Computed values

* TaHf2NbSi4 (space group Pmmm): PET-MAD-S 1.6 (machine-learned potential) volume of the unit cell 132.7 Å³, number of formula units Z 1